DFT results

Crystal; Symmetry; Functional; Remark; Result
nickeline (NiAs); P63/mmc; PBEsol; -; "unit cell volume 55.84 Å³; number of formula units Z 2"
Ba2FeTaO6; P4/mmm; mBEEF; not the ground state; "unit cell volume 135.6 Å³; number of formula units Z 1"
Bi3IrS3; R3; vdW-DF3-opt2; -; unit cell volume (hexagonal axes, Z = 3) 514.1 Å³
Cu2In2O5; Pna21; r2SCAN; -; "unit cell volume 428.8 Å³; number of atoms in the cell 36; volume per atom 11.91 Å³"
SrCu2Ga; R-3m; r2SCAN; -; "unit cell volume (hexagonal axes) 248.8 Å³; number of formula units Z 3"
Y6Mg3O2N2Se6F2; P-1; r2SCAN+rVV10; -; "unit cell volume (21 atoms) 386.8 Å³; volume per atom 18.42 Å³"
In2GaAl2Sb5; Imm2; PET-MAD-S 1.6+D3(BJ) (machine-learned potential); -; "unit cell volume 619.0 Å³; number of formula units Z 2; volume per atom 30.95 Å³"
Ba2Tl2O5; Ima2; N12; -; "unit cell volume 649.6 Å³; number of atoms in the cell 36"
Ti2Zn3Al3; Pmmm; PBEsol; -; unit cell volume (8 atoms) 117.8 Å³
NaHf12Ru10Bi4; P4/mmm; r2SCAN; -; "unit cell volume 541.9 Å³; number of atoms in the cell 27"
Sc2Hf2PdPt11; I4/mmm; MACE-MPA-0 (machine-learned potential); -; "unit cell volume 521.6 Å³; number of atoms in the cell 32"
ordered Sn0.6Si0.4; R-3m; r2SCAN; -; "unit cell volume (hexagonal axes, 30 atoms) 861.4 Å³; volume per atom 28.71 Å³"
wurtzite-derived Zn2SbN3; Cmc21; r2SCAN+rVV10; -; unit cell volume (Z = 4) 307.0 Å³
CaFe2O4; Fd-3m; r2SCAN+U; -; "unit cell volume 683.2 Å³; number of atoms in the cell 56"
FeSi-type RuSi; -; PBEsol; -; unit cell volume (8 atoms) 103.2 Å³
AgPd2Te3; P-3m1; r2SCAN; -; "unit cell volume 291.6 Å³; number of atoms in the cell 12"